Calculated properties

r²SCAN predicts that Y2Pd2Ga in Immm has an yttrium 4d density of states at the Fermi energy per eV per yttrium atom of 0.61, a palladium 4d density of states at the Fermi energy per eV per palladium atom of 0.20, a gallium 4s density of states at the Fermi energy per eV per gallium atom of 0.029 and a gallium 4p density of states at the Fermi energy per eV per gallium atom of 0.72.

r²SCAN gives Sr5CaAg2 in Immm a strontium 4d density of states at the Fermi energy per eV per strontium atom of 0.72, a calcium 3d density of states at the Fermi energy per eV per calcium atom of 0.58 and a silver 4d density of states at the Fermi energy per eV per silver atom of 0.020.

r²SCAN gives Sr3CuAg3 in C2/m a strontium 4d density of states at the Fermi energy per eV per strontium atom of 0.69, a copper 3d density of states at the Fermi energy per eV per copper atom of 0.061 and a silver 4d density of states at the Fermi energy per eV per silver atom of 0.031.

r²SCAN predicts that Sr2AgAu6Ga in C2/m has a strontium 4d density of states at the Fermi energy per eV per strontium atom of 0.36, a silver 4d density of states at the Fermi energy per eV per silver atom of 0.050, a gold 5d density of states at the Fermi energy per eV per gold atom of 0.074, a gallium 4s density of states at the Fermi energy per eV per gallium atom of 0.12 and a gallium 4p density of states at the Fermi energy per eV per gallium atom of 0.44.